Simulation summary

ZnGaAlTe2Se2 (P1) / r2SCAN meta-GGA (remark: signs depend on the cell's orientation) / frequency-doubling coefficient d14: -43.5 pm/V / frequency-doubling coefficient d23: -8.10 pm/V / frequency-doubling coefficient d32: 7.86 pm/V / frequency-doubling coefficient d22: -7.34 pm/V / frequency-doubling coefficient d31: -5.67 pm/V / frequency-doubling coefficient d11: -5.59 pm/V